r2SCAN+rVV10 run on Tm2CeCs2S6 (C2/m) finished: mean net atomic charge of Cs from Bader analysis = 0.82 e, mean net atomic charge of Ce from Bader analysis = 1.98 e, mean net atomic charge of Tm from Bader analysis = 1.98 e, mean net atomic charge of S from Bader analysis = -1.26 e
r2SCAN meta-GGA run on GaCsSiO4 (P6_3) finished: mean net atomic charge of Cs from Bader analysis = 0.88 e, mean net atomic charge of Ga from Bader analysis = 2.03 e, mean net atomic charge of Si from Bader analysis = 3.33 e, mean net atomic charge of O from Bader analysis = -1.56 e
r2SCAN meta-GGA run on SnZn3S2F6 (P-3m1) finished: mean net atomic charge of Zn from Bader analysis = 1.15 e, mean net atomic charge of Sn from Bader analysis = 2.83 e, mean net atomic charge of S from Bader analysis = -0.81 e, mean net atomic charge of F from Bader analysis = -0.78 e
r2SCAN meta-GGA run on Sn2AgNa3O6 (C2/m) finished: mean net atomic charge of Na from Bader analysis = 0.87 e, mean net atomic charge of Ag from Bader analysis = 0.55 e, mean net atomic charge of Sn from Bader analysis = 2.47 e, mean net atomic charge of O from Bader analysis = -1.35 e